Calculated properties

Task: estimate the DFT (r2SCAN) result for CaV2TeO8 in C2/m, #12.
Answer: field gradient Vzz (Ca) 3.27 ×10²¹ V/m², field gradient's asymmetry (Ca) 0.53, quadrupole coupling size (Ca) 3.23 MHz, highest NQR line (Ca) 0.671 MHz, field gradient Vzz (V) 1.73 ×10²¹ V/m² and field gradient's asymmetry (V) 0.33

Task: estimate the r2SCAN with HSE06 band edges result for a Li atom occupying a Zn lattice site (Li_Zn) in Ba2ZnN2 in I4/mmm, #139.
Answer: unpaired electrons (charge 0) 1 and unpaired electrons (charge -1) 0.00

Task: estimate the DFT (r2SCAN) result for CuNi3Se8 in C2/m, #12.
Answer: electrons per atom (filled shells, Cu 3d) 9.5, band centre from the Fermi level (filled shells, Cu 3d) -3.58 eV, electrons per atom (filled shells, Ni 3d) 8.6, band centre from the Fermi level (filled shells, Ni 3d) -2.77 eV, electrons per atom (filled shells, Se 4p) 4.3 and band centre from the Fermi level (filled shells, Se 4p) -3.70 eV

Task: estimate the DFT (r2SCAN) result for Lu5Si3C in P63/mcm, #193.
Answer: reflectance (450 nm) 48 %, reflectance (550 nm) 45 %, reflectance (633 nm) 42 % and reflectance (650 nm) 42 %

Task: estimate the DD-RSH-CAM result for a Si-on-Mg antisite defect (Si_Mg) in dimagnesium silicate (Mg2SiO4) in P-3m1, #164 (3f site at (0.5, 0, 0.5)) (remark: further charges may be stable).
Answer: transition level above valence band (+2/0) 7.10 eV and transition level below conduction band (+2/0) 2.01 eV

Q: What does DFT (r2SCAN) give for BaCrOsO6 in P312, #149?
A: The electrons per atom (filled shells, O 2p) is 4.9 and the band centre from the valence band top (filled shells, O 2p) is -4.05 eV.

Task: estimate the r2SCAN+D4 result for Y2GeI2 in R-3m, #166.
Answer: calculated band gap 0.4 eV

Task: estimate the rev-vdW-DF2 result for SrBi2O4 in C2/m, #12 (-3% biaxial strain in (100), no Poisson relaxation).
Answer: electron effective mass 0.51 electron masses

Task: estimate the DFT (r2SCAN) result for La2MgRh3Si4 in P-4m2, #115.
Answer: plasma frequency 3.79 eV, rms Fermi velocity 4.17 ×10⁵ m/s, resistivity times mean free path 15.1 ×10⁻¹⁶ Ω m², lowest plasma frequency 2.20 eV, highest plasma frequency 4.38 eV and resistivity times mean free path along best axis 11.8 ×10⁻¹⁶ Ω m²

Q: What does MACE-MPA-0 (machine-learned potential) give for Sc2NiAl in P4/mmm, #123 (lattice parameters set to Sc2NiIn values) (remark: without LO-TO splitting)?
A: The highest zone-center phonon is 224 cm⁻¹.

Q: What does DFT (r2SCAN) give for Ir2Al9 in P21/c, #14?
A: The calculated band gap is 0.0 eV.

Task: estimate the hybrid DFT (HSE06) result for Hg2CdTe2Se in Cmc21, #36.
Answer: calculated band gap 0.5 eV